Crystal; Symmetry; Method; Result
Pd₇InSi₂; I4/mmm, tetragonal; DFT-r2SCAN; "Pd 4d contribution to N(E_F) in states per eV per Pd atom 0.17; In 5s contribution to N(E_F) in states per eV per In atom 0.076; In 5p contribution to N(E_F) in states per eV per In atom 0.34; Si 3p contribution to N(E_F) in states per eV per Si atom 0.35"
Ba₃AlSb₂O₉; P3̄m1, trigonal; DFT-r2SCAN; "Ba 5d contribution to N(E_F) in states per eV per Ba atom 0.001; Al 3p contribution to N(E_F) in states per eV per Al atom 0.021; Sb 5s contribution to N(E_F) in states per eV per Sb atom 0.17; Sb 5p contribution to N(E_F) in states per eV per Sb atom 0.026; O 2p contribution to N(E_F) in states per eV per O atom 0.041"
Sc₃MgIn₂; C2/m, monoclinic; DFT-r2SCAN; "Sc 3d contribution to N(E_F) in states per eV per Sc atom 1.11; In 5s contribution to N(E_F) in states per eV per In atom 0.009; In 5p contribution to N(E_F) in states per eV per In atom 0.17"
Ta2Te; P4/nmm; r2SCAN+rVV10; "Ta 5d contribution to N(E_F) in states per eV per Ta atom 0.97; Te 5s contribution to N(E_F) in states per eV per Te atom 0.030; Te 5p contribution to N(E_F) in states per eV per Te atom 0.29"
Sc3Ru2Zn; P4/mmm; DFT-r2SCAN; "Sc 3d contribution to N(E_F) in states per eV per Sc atom 0.57; Ru 4d contribution to N(E_F) in states per eV per Ru atom 0.39; Zn 3d contribution to N(E_F) in states per eV per Zn atom 0.016"
CaIrGa3; I4mm; DFT-r2SCAN; "Ca 3d contribution to N(E_F) in states per eV per Ca atom 0.34; Ir 5d contribution to N(E_F) in states per eV per Ir atom 0.58; Ga 4s contribution to N(E_F) in states per eV per Ga atom 0.050; Ga 4p contribution to N(E_F) in states per eV per Ga atom 0.37"
TiCoPdSn; F4̄3m, cubic; DFT-r2SCAN; "Ti 3d contribution to N(E_F) in states per eV per Ti atom 0.87; Co 3d contribution to N(E_F) in states per eV per Co atom 0.47; Pd 4d contribution to N(E_F) in states per eV per Pd atom 0.30; Sn 5s contribution to N(E_F) in states per eV per Sn atom 0.017; Sn 5p contribution to N(E_F) in states per eV per Sn atom 0.14"
TiAgIn2; P4/mmm; DFT-r2SCAN; "Ti 3d contribution to N(E_F) in states per eV per Ti atom 1.13; Ag 4d contribution to N(E_F) in states per eV per Ag atom 0.032; In 5s contribution to N(E_F) in states per eV per In atom 0.014; In 5p contribution to N(E_F) in states per eV per In atom 0.19"
La₃Al₂Ge₂; C2/m, monoclinic; DFT-r2SCAN; "La 5d contribution to N(E_F) in states per eV per La atom 0.74; La 4f contribution to N(E_F) in states per eV per La atom 0.069; Al 3p contribution to N(E_F) in states per eV per Al atom 0.25; Ge 4s contribution to N(E_F) in states per eV per Ge atom 0.006; Ge 4p contribution to N(E_F) in states per eV per Ge atom 0.22"
TiIrSn; Pnma, orthorhombic; DFT-r2SCAN; "Ti 3d contribution to N(E_F) in states per eV per Ti atom 0.86; Ir 5d contribution to N(E_F) in states per eV per Ir atom 0.47; Sn 5s contribution to N(E_F) in states per eV per Sn atom 0.021; Sn 5p contribution to N(E_F) in states per eV per Sn atom 0.22"
Y3Mg3RhAl2; P-62m; DFT-r2SCAN; "Y 4d contribution to N(E_F) in states per eV per Y atom 1.34; Rh 4d contribution to N(E_F) in states per eV per Rh atom 0.44; Al 3p contribution to N(E_F) in states per eV per Al atom 0.79"
Ba₈Bi₅Sb; I4̄, tetragonal; r2SCAN+rVV10; "Ba 5d contribution to N(E_F) in states per eV per Ba atom 0.39; Bi 6s contribution to N(E_F) in states per eV per Bi atom 0.009; Bi 6p contribution to N(E_F) in states per eV per Bi atom 1.92; Sb 5s contribution to N(E_F) in states per eV per Sb atom 0.011; Sb 5p contribution to N(E_F) in states per eV per Sb atom 1.32"
Ag₂ScTe₃; P2₁/m, monoclinic; r2SCAN+rVV10; "Ag 4d contribution to N(E_F) in states per eV per Ag atom 0.11; Sc 3d contribution to N(E_F) in states per eV per Sc atom 0.23; Te 5s contribution to N(E_F) in states per eV per Te atom 0.007; Te 5p contribution to N(E_F) in states per eV per Te atom 0.58"
MnPd14Au; P4/mmm; DFT-r2SCAN; "Mn 3d contribution to N(E_F) in states per eV per Mn atom 0.088; Pd 4d contribution to N(E_F) in states per eV per Pd atom 1.16; Au 5d contribution to N(E_F) in states per eV per Au atom 0.32"
HfPtAu₂; Pmmn, orthorhombic; DFT-r2SCAN; "Hf 5d contribution to N(E_F) in states per eV per Hf atom 0.52; Pt 5d contribution to N(E_F) in states per eV per Pt atom 0.15; Au 5d contribution to N(E_F) in states per eV per Au atom 0.12"
MgNi₂; P6₃/mmc, hexagonal; DFT-r2SCAN; Ni 3d contribution to N(E_F) in states per eV per Ni atom 1.34